First-principles data

According to r2SCAN+rVV10, glassy 37.9Al$_2$O$_3$-51SiO$_2$-11TiO$_2$ (mol%) (remark: a learned potential made the glass) has a mass density (ρ) of 2.814 g cm⁻³, an elastic modulus of 100.856 GPa, a mean number of nearest neighbours around a cation of 4.342, an average bond distance of 1.754 Å and a formation energy E$_f$ of -3.080 eV/atom.

According to DFT (r2SCAN), Mo5TeO16 (Pma2) has a calculated density of 4.78 g cm⁻³, an energy relative to the most stable decomposition products of 10 meV per atom and an atomisation energy per atom of 5.40 eV/atom.